At the r²SCAN+rVV10 level, CuPt2F12 (P-1) shows a rms displacement at 298 K (F, a) of 0.121 Å, a rms displacement at 298 K (F, b) of 0.119 Å and a rms displacement at 298 K (F, c) of 0.119 Å.
According to DFT-r2SCAN, D019 Co3Mo has a rms displacement at 298 K (Mo, c) of 0.056 Å, a rms displacement at 298 K (Mo, perpendicular to c) of 0.056 Å, a rms displacement at 298 K (Co, c) of 0.060 Å and a rms displacement at 298 K (Co, perpendicular to c) of 0.061 Å.
At the r²SCAN+U level, CoO6Si2Zn (C2/c) shows a rms displacement at 298 K (Zn, a) of 0.090 Å, a rms displacement at 298 K (Zn, b) of 0.089 Å, a rms displacement at 298 K (Zn, c) of 0.076 Å, a rms displacement at 298 K (Co, a) of 0.079 Å, a rms displacement at 298 K (Co, b) of 0.085 Å and a rms displacement at 298 K (Co, c) of 0.066 Å.
According to DFT-r2SCAN, AsBe2P3Sn2 (C2) has a rms displacement at 298 K (As, a) of 0.083 Å, a rms displacement at 298 K (As, b) of 0.080 Å, a rms displacement at 298 K (As, c) of 0.082 Å, a rms displacement at 298 K (P, a) of 0.080 Å, a rms displacement at 298 K (P, b) of 0.081 Å and a rms displacement at 298 K (P, c) of 0.081 Å.
According to DFT-r2SCAN, MnB (Cmcm) has a rms displacement at 298 K (Mn, a) of 0.053 Å, a rms displacement at 298 K (Mn, b) of 0.048 Å, a rms displacement at 298 K (Mn, c) of 0.050 Å, a rms displacement at 298 K (B, a) of 0.063 Å, a rms displacement at 298 K (B, b) of 0.063 Å and a rms displacement at 298 K (B, c) of 0.058 Å.
At the r²SCAN+U level, FeO6PdSb (P-31c) shows a rms displacement at 298 K (O, c) of 0.072 Å and a rms displacement at 298 K (O, perpendicular to c) of 0.068 Å.
At the DFT-r2SCAN level, Cu4Sc3Si4 (Immm) shows a rms displacement at 298 K (Si, a) of 0.068 Å, a rms displacement at 298 K (Si, b) of 0.078 Å and a rms displacement at 298 K (Si, c) of 0.071 Å.
According to DFT-r2SCAN, SnTi2 (P6_3/mmc) has a rms displacement at 298 K (Ti, c) of 0.080 Å, a rms displacement at 298 K (Ti, perpendicular to c) of 0.075 Å, a rms displacement at 298 K (Sn, c) of 0.074 Å and a rms displacement at 298 K (Sn, perpendicular to c) of 0.073 Å.